Calculated properties

## LiSrSb (space group P4/nmm, tetragonal)
PBEsol results
remark: doubtful
conduction-band effective mass: 0.15 m_0

## Sr2CaB2Se6 (space group C2/m, monoclinic), at the lattice parameters of Ba2CaB2Se6
r2SCAN results
conduction-band effective mass: 0.97 m_0

## ordered AlP0.25As0.25Sb0.5 (space group Amm2, orthorhombic)
PBEsol results
conduction-band effective mass: 0.17 m_0

## cubic Ni3B7O13I boracite
r2SCAN+U results
conduction-band effective mass: 15.00 m_0

## C24H46Cl2P2Pd (space group P-1)
r2SCAN+rVV10 results
conduction-band effective mass: 31.00 m_0

## RbTlGeSe2S (space group C2/m, monoclinic)
r2SCAN+rVV10 results
conduction-band effective mass: 1.10 m_0

## NaBiPo2 (space group R-3m, rhombohedral)
r2SCAN+rVV10 results
conduction-band effective mass: 0.09 m_0

## ordered NaCaP0.5As0.5 (space group P4mm, tetragonal)
r2SCAN results
remark: doubtful
conduction-band effective mass: 0.26 m_0

## tetragonal LaOF (space group P4/nmm)
r2SCAN results
conduction-band effective mass: 3.30 m_0

## CdHfCl6 (space group P-31c, trigonal)
r2SCAN+rVV10 results
conduction-band effective mass: 3.50 m_0

## ReGaSi (space group P4/nmm)
HSE06 results
conduction-band effective mass: 0.48 m_0

## MgGa2SnO6 (space group R3, rhombohedral)
PBEsol results
conduction-band effective mass: 0.24 m_0